Simulation summary

- Pd2Nb5Mo2N6 (R3m): r2SCAN+rVV10 calculated bandgap energy 0.00 eV
- CuAu (I41/amd): r2SCAN calculated bandgap energy 0.00 eV